Calculated properties

Within r²SCAN with HSE06 band edges, F_O in indium niobate (P2/c) (site 4g at 0.24 0.12 0.6) (remark: further charges may be stable) is found to have a transition level above valence band (+1/0) of 3.89 eV.
C on P's site in HgP2 (P43212) (site 8b at 0.02 0.02 0.63) was studied in HSE06 hybrid DFT (remark: further charges may be stable), where its transition level above valence band (+1/-1) equals 0.16 eV and its transition level below conduction band (+1/-1) equals 1.66 eV.
Al_Sn in ordered Sn0.25Ge0.75O2 (Immm) was studied in DD-RSH-CAM (remark: further charges may be stable), where its transition level above valence band (0/-1) equals 1.87 eV and its transition level below conduction band (0/-1) equals 2.80 eV.
Hf_Al in corundum (alumina) was studied in HSE06 hybrid DFT, where its transition level above valence band (+1/0) equals 6.77 eV, its transition level below conduction band (+1/0) equals 1.33 eV, its transition level above valence band (0/-1) equals 7.43 eV and its transition level below conduction band (0/-1) equals 0.67 eV.
F_O in Au3ScO6 (P-1) (site 2i at 0.24 0.69 0.15) was studied in HSE06 hybrid DFT, where its transition level above valence band (+1/0) equals 1.33 eV and its transition level below conduction band (+1/0) equals 1.21 eV.
Tm_i in LaTmO3 (Pnma) was studied in r²SCAN with HSE06 band edges (remark: 4f levels left out), where its transition level above valence band (0/-1) equals 5.19 eV, its transition level below conduction band (0/-1) equals 1.26 eV, its transition level above valence band (-1/-2) equals 5.33 eV, its transition level below conduction band (-1/-2) equals 1.12 eV, its transition level above valence band (-2/-3) equals 5.36 eV and its transition level below conduction band (-2/-3) equals 1.09 eV.
N on S's site in BaBiBS4 (C2/m) (site 8j at 0.14 0.25 0.57) was studied in HSE06 hybrid DFT, where its transition level above valence band (+1/-1) equals 0.91 eV and its transition level below conduction band (+1/-1) equals 1.87 eV.
Within r²SCAN with HSE06 band edges, Va_O in YBO2Se (Cmc21) (site 4a at 0 0.03 0.08) is found to have a transition level above valence band (0/-1) of 3.09 eV and a transition level below conduction band (0/-1) of 0.19 eV.